Simulation summary

Calculations on the W₂C(101) (ζ-Fe2N type)/Cu(111) interface with r2SCAN+rVV10 yield a work of separation of 3.44 J m⁻², a work of adhesion (lesser of the work of separation and twice the metal surface energy) of 3.44 J m⁻² and an interfacial distance of 1.76 Å. Calculations on Fm-3m ErSb(100) on Fm-3m TaC(100) with r2SCAN+rVV10 yield a work of separation of 1.27 J m⁻², a minimum interfacial distance of 2.59 Å and a contact potential difference of 0.52 eV. Calculations on tetragonal TiAlN₂(001) [rock salt (100)] on a cubic Au(100) substrate, coincidence cell 2 with r2SCAN+rVV10 yield a work of separation of 2.33 J m⁻², a minimum interfacial distance of 2.71 Å and a contact potential difference of -3.56 eV. With r2SCAN+rVV10, we obtain for cubic Ir(111) on a monoclinic MoO₂(010) substrate a work of separation of 2.46 J m⁻², a minimum interfacial distance of 2.00 Å and a contact potential difference of -0.57 eV. Calculations on monoclinic CuAl(001) on a cubic PaIr₃(100) substrate with r2SCAN+rVV10 yield a work of separation of 5.59 J m⁻², a minimum interfacial distance of 2.45 Å and a contact potential difference of -1.11 eV. Calculations on hexagonal Cr₂AlC(0001) on a hexagonal Si₃N₄(0001) substrate with r2SCAN+rVV10 (remark: this method failed a lab check: work of separation) yield a work of separation of 4.11 J m⁻². Calculations on cubic Ir(111) on a cubic Pt(111) substrate with r2SCAN+rVV10 yield a work of separation of 5.09 J m⁻², a minimum interfacial distance of 2.73 Å and a contact potential difference of -0.275 eV. With r2SCAN+rVV10, we obtain for Ama2 Sr2SnS4(010) on Fd-3m ZnAl2S4(110) a work of separation of 0.766 J m⁻², a minimum interfacial distance of 2.35 Å and an interface dipole barrier of -1.52 eV.